Calculations on orthorhombic KCuNpS₃ (No. 63) with r2SCAN yield a Cu magnetic moment of -0.06 μ_B and a Np magnetic moment of 2.98 μ_B.

With r2SCAN+U, we obtain for Ca6VO8 (I4/mmm) a V magnetic moment of 0.83 μ_B.

With r2SCAN, we obtain for ScCmGe2O7 (C2) a magnetic moment per Cm site of 6.37 μ_B.

With r2SCAN, we obtain for monoclinic CoFeS₄ (No. 14) a Co magnetic moment of 1.10 μ_B and a Fe magnetic moment of -0.09 μ_B.